Calculated properties

Compound  Symmetry  System  Theory  Remark  Result
α-Al2O3  R-3c  N on O's site next to interstitial Cu  r2SCAN  N_O–Cu_i(+5) may not be converged  metastable E(5+/4+) - E_VBM -1.33 eV
MgS/ZnxCd1−xS (x = 0.6875) interface (substrate: GaAs(001))  -  -  HSE06 with spin–orbit coupling  -  conduction-band offset (Zn0.6875Cd0.3125S minus MgS) -0.792 eV; valence-band offset (MgS minus Zn0.6875Cd0.3125S) -1.075 eV; calculated band gap Eg of MgS 4.534 eV; calculated band gap Eg of Zn0.6875Cd0.3125S 2.668 eV